1. TaNbP2 (Pc): DFT (PBEsol) unit cell volume 124.2 Å³, number of formula units Z 2
2. CaTl3 (Pm-3m): DFT (r2SCAN) unit cell volume 111.4 Å³, number of formula units Z 1
3. LiRhPdGe (Pnma): DFT (r2SCAN) unit cell volume 209.1 Å³, number of formula units Z 4
4. Y4OSe3 (I4/mmm): DFT (r2SCAN) unit cell volume 349.9 Å³, number of atoms in the cell 16
5. In2CoNiSb2 (R3m): DFT (r2SCAN) unit cell volume (hexagonal axes, Z = 3) 353.8 Å³
6. VPt2Ga (P6_3/mmc): PET-OMat-S (machine-learned potential) unit cell volume (Z = 2) 127.9 Å³
7. Pb3TiO5 (P2_1): r²SCANh unit cell volume 324.4 Å³, number of atoms in the cell 18
8. Pd2AgBi (Fm-3m): DFT (r2SCAN) unit cell volume (16 atoms) 290.9 Å³
9. rock-salt SnS (Fm-3m): DFT (PBEsol) unit cell volume 189.5 Å³, number of formula units Z 4, volume per atom 23.69 Å³
10. Ra2ZrO4 (P2_1/c): hybrid DFT (HSE06) unit cell volume (28 atoms) 580.4 Å³, volume per atom 20.73 Å³
11. LaNi4Cu (F-43m): TM unit cell volume (Z = 4) 329.6 Å³
12. CuAsF5 (C2/c): r²SCAN+rVV10 unit cell volume (28 atoms) 365.1 Å³
13. rock-salt MnO (Fm-3m): PBE+U unit cell volume (Z = 4) 91.68 Å³
14. Zr4CuAs (P4/mcc): PET-OMat-S (machine-learned potential) unit cell volume 234.8 Å³, number of formula units Z 2
15. Mg5Se2Te3 (I-4m2): DFT (PBEsol) unit cell volume (20 atoms) 605.5 Å³
16. MgZr2Ag (P4mm): DFT (r2SCAN) unit cell volume (Z = 1) 84.96 Å³, volume per atom 21.24 Å³
17. Ag2ZnGeS2Se2 (Fmm2): r²SCAN0 unit cell volume 734.5 Å³, number of formula units Z 4
18. Rb2BaSrSb2 (P-4m2): DFT (PBEsol) unit cell volume 273.6 Å³, number of atoms in the cell 6
19. Li2CeMoO4 (I-4m2): r²SCAN+U unit cell volume (Z = 2) 198.6 Å³
20. BaSrBiAsO6 (R3): DFT (r2SCAN) unit cell volume (hexagonal axes) 422.8 Å³, number of atoms in the cell 30, volume per atom 14.09 Å³
21. Ti8AlC4 (I4/m): DFT (r2SCAN) unit cell volume 349.2 Å³, number of formula units Z 2, volume per atom 13.43 Å³
22. Sr2Ir3ZnSi4 (P-4m2): DFT (r2SCAN) unit cell volume 178.8 Å³, number of atoms in the cell 10
23. TcMn4Os5 (P4/mmm): DFT (PBEsol) unit cell volume (Z = 1) 128.9 Å³
24. TiV2Mn (Fm-3m): DFT-LDA unit cell volume (16 atoms) 197.5 Å³, volume per atom 12.34 Å³
25. CsPaF6 (R-3): DFT (r2SCAN) unit cell volume (hexagonal axes, Z = 3) 463.7 Å³
26. ThRhH6 (R-3m): DFT (r2SCAN) unit cell volume (hexagonal axes) 208.1 Å³, number of atoms in the cell 24
27. Cs2Mg3SnP4 (Ibam): DFT (r2SCAN) unit cell volume 1136 Å³, number of formula units Z 4, volume per atom 28.40 Å³
28. FeCo6 (R-3): DFT (r2SCAN) unit cell volume (hexagonal axes, Z = 3) 233.1 Å³, volume per atom 11.10 Å³
29. Ba3ZrRu2O9 (P6_3/mmc): DFT (r2SCAN) unit cell volume 417.0 Å³, number of formula units Z 2
30. Ca2Zn2CuAl (Cmcm): PET-MAD-S 1.6 (machine-learned potential) unit cell volume 461.8 Å³, number of atoms in the cell 24, volume per atom 19.24 Å³
31. LiRhP (P4/nmm): DFT (r2SCAN) unit cell volume 89.82 Å³, number of formula units Z 2
32. pyrite-type SnO2 (Pa-3): DFT (r2SCAN) unit cell volume (Z = 4) 132.7 Å³, volume per atom 11.06 Å³